DFT results

NaFeS3 (space group R-3), +1% biaxial strain in the (0001) plane / DFT (r2SCAN) / cell volume per atom: 19.3 Å3/atom
Ta2YK3O8 (space group P-3m1) / DFT (r2SCAN) / hull distance: 59 meV per atom / atomization energy per atom: 6.14 eV atom⁻¹ / theoretical density: 4.71 g/cc / formation energy E_f calculated with spin–orbit coupling (SOC): -2.902 eV atom⁻¹
ZnSi2As2Te2 (space group P-421m), wavelength: 193 / HSE06 with independent particles / optical absorption coefficient at 193 nm (HSE06 bands): 171.02 per μm / independent-particle optical dielectric constant from the HSE06 band structure: 10.00
RbHB2P2O9 (space group P21/c) / hybrid DFT (HSE06) / computed minimum vertical gap between the valence and conduction bands: 7.78 eV / computed band gap including spin-orbit coupling: 7.78 eV
La2Rh3AlSi4 (space group P-4m2) / DFT (r2SCAN) / ε_1 at 633 nm: -0.69 / optical dielectric constant (imaginary part, 633 nm): 11
NaH5P2O8 (space group P21/c) / DFT (r2SCAN) / sodium electric field gradient (V_zz): -0.52 ×10²¹ V/m² / electric field gradient asymmetry η at the sodium nucleus: 0.79 / magnitude of the Na quadrupole coupling constant: 1.30 MHz / frequency of the uppermost Na NQR line: 0.715 MHz
Cu3BiK2F12 (space group R-3m) / DFT (r2SCAN) / copper site moment: 0.95 Bohr magnetons
Fe4CoMgO8 (space group R3m) / r²SCAN+U and HSE06 / k²_max (thickness-shear mode): 0.2 % / largest effective e_31 of a substrate-clamped film: 0.21 C/m² / maximum piezoelectric energy-harvesting figure of merit (FOM): 0.32 GPa
Sr2InGa (space group P21/m) / DFT (r2SCAN) / ΔH_f: -0.51 eV atom⁻¹
TiCl3 (space group P31) / r²SCAN+U+rVV10 / Curie–Weiss temperature: -34 K
LaBaLiTe3 (space group Cmcm) / r²SCAN+rVV10 / hull distance: 0.0 meV per atom / atomization energy per atom: 4.39 eV atom⁻¹ / theoretical density: 5.35 g/cc / formation energy E_f calculated with spin–orbit coupling (SOC): -1.785 eV atom⁻¹
Na2C2O4N8·3H2O (space group C2) / DFT (r2SCAN) (remark: signs depend on the cell's orientation) / electrooptic constant r32: -0.97 pm/V / electrooptic constant r12: 0.54 pm/V
YCa3NP2 (space group Immm) / hybrid DFT (HSE06) / computed smallest direct gap: 1.656 eV
AgLa2P2O(40-3) (space group C2/m), P-terminated, with O beneath, from the bulk band edges / hybrid DFT (HSE06) / surface IP: 3.88 eV
Pt4SrSi12 (space group Im-3) / DFT (r2SCAN) / CIELAB lightness L*: 72 / a* (CIELAB colour): 2 / b* value: -1 / colour coordinate C* (CIELAB): 3
Mo3WSe4S4 (space group P3m1) / r²SCAN+rVV10 / first-neighbor distance r(Mo–S): 2.42 Å / first-neighbor distance r(Mo–Se): 2.51 Å / first-neighbor distance r(W–Se): 2.52 Å